Formula  Space group  expt.  Theory  Remark  Result
Cs2CuHgCl6  No. 139  -  r²SCAN+rVV10  -  magnetic moment per atom 0.00 μ_B/atom
BiSc(BO3)2  No. 148  -  r²SCAN  -  Bader partial charge averaged over Bi sites 2.08 e; Bader partial charge averaged over Sc sites 2.19 e; Bader partial charge averaged over B sites 2.41 e; Bader partial charge averaged over O sites -1.52 e
Pnma TiSi(001) on Fm-3m Na2O(110)  -  -  r²SCAN+rVV10 with HSE06 band edges  this method failed a lab check: a barrier's change between two metals on one substrate  n-type Schottky barrier 0.485 eV; p-type Schottky barrier 3.11 eV
Sc3CSe2  No. 71  -  r²SCAN  -  ρλ along the worst axis 35.0 ×10⁻¹⁶ Ω m²
HfW2 (110)/Cs2PbCl6 (110) contact  -  -  r²SCAN+rVV10 with HSE06 band edges  this method failed a lab check: a barrier's change between two metals on one substrate  n-type Schottky barrier 0.35 eV; p-type Schottky barrier 2.07 eV
Sr2Ir3AgGa4  P-4m2  -  r²SCAN  -  ε2^inter(3 eV) 9.0; ε2^inter(5 eV) 4.2
DyAsS  No. 62  -  HSE  -  intrinsic Seebeck coefficient along the c axis at room temperature 65 μV/K; intrinsic Seebeck coefficient along the c axis at 600 K 23 μV/K; intrinsic Seebeck coefficient along the c axis at 900 K -8 μV/K
BaY2F8  C2/m  density 5 g/cm³  r²SCAN  -  distance to the convex hull 0.0 meV per atom; cohesive energy per atom 6.01 eV atom⁻¹; volumetric mass density 5.04 g/cm3
Hf3Cu4Ge4  No. 71  -  r²SCAN  -  principal EFG component Vzz at the Cu site -1.44 ×10²¹ V/m²; Cu quadrupolar asymmetry parameter ηQ 0.45; magnitude of e²qQ/h at the Cu site 7.67 MHz; frequency of the uppermost Cu NQR line 3.96 MHz
MgZnSe2  No. 156  -  MACE-MPA-0 (machine-learned potential)  -  second-order elastic constant C44 16.54 GPa; VRH Poisson's ratio 0.324; longitudinal acoustic velocity (polycrystalline average) 4.347 km s⁻¹; aggregate shear-wave velocity VS 2.220 km s⁻¹; Debye temperature from elastic constants 251.5 K
Dy2Fe14Al3(02-21) slab  No. 166  -  r²SCAN  -  surface energy σ 1.91 J m-2
LaRhAl4  No. 51  -  r²SCAN  -  single-crystal elastic constant C44 67.6 GPa; single-crystal elastic constant C55 41.8 GPa; single-crystal elastic constant C66 82.9 GPa